Calculated properties

compound & symmetry & theory & result \\
\hline
SrAgRu2O8 & C2/m & r2SCAN meta-GGA & nearest-neighbour bond length d(Ru–O) 1.74 Å; nearest-neighbour bond length d(Ag–O) 2.21 Å; nearest-neighbour bond length d(Sr–O) 2.51 Å \\
titanium manganese iridium silicide TiMnIrSi & F-43m, no. 216 & r2SCAN meta-GGA & nearest-neighbour bond length d(Mn–Si) 2.55 Å; nearest-neighbour bond length d(Ti–Ir) 2.55 Å; nearest-neighbour bond length d(Ti–Mn) 2.55 Å \\
ZnC$_2$S$_2$O$_6$F$_6$ & R-3, no. 148 & r²SCAN+rVV10 & nearest-neighbour bond length d(C–F) 1.33 Å; nearest-neighbour bond length d(S–O) 1.46 Å; nearest-neighbour bond length d(Zn–O) 2.07 Å \\
Zr$_6$MnSn$_2$ intermetallic & P-62m, no. 189 & r2SCAN meta-GGA & nearest-neighbour bond length d(Zr–Mn) 2.67 Å; nearest-neighbour bond length d(Zr–Sn) 3.02 Å \\
Sc2Ag2Zn15 & R-3m & r2SCAN meta-GGA & shortest Zn–Zn bond length 2.48 Å; nearest-neighbour bond length d(Ag–Zn) 2.66 Å; nearest-neighbour bond length d(Sc–Ag) 3.02 Å \\
tantalum manganese iron carbide TaMnFe$_2$C & P4/mmm, no. 123 & r2SCAN meta-GGA & nearest-neighbour bond length d(Fe–C) 1.91 Å; nearest-neighbour bond length d(Mn–C) 1.92 Å; nearest-neighbour bond length d(Ta–Mn) 2.70 Å \\
La$_3$SbPO & P2$_1$/m, no. 11 & r²SCAN+rVV10 & nearest-neighbour bond length d(La–O) 2.34 Å; nearest-neighbour bond length d(La–P) 2.93 Å; nearest-neighbour bond length d(La–Sb) 3.26 Å \\
Cu$_3$Sc$_2$(SeO$_3$)$_6$ & P2$_1$/c, no. 14 & r2SCAN meta-GGA & nearest-neighbour bond length d(Se–O) 1.67 Å; nearest-neighbour bond length d(Cu–O) 1.91 Å; nearest-neighbour bond length d(Sc–O) 2.05 Å \\